crystal  symmetry  theory  result
BaTaNO2  P4/mmm  TPSS  unit cell volume 69.74 Å³; number of atoms in the cell 5; volume per atom 13.95 Å³
Mg2Cd2HgSe5  Imm2  HSE  unit cell volume 559.7 Å³; number of formula units Z 2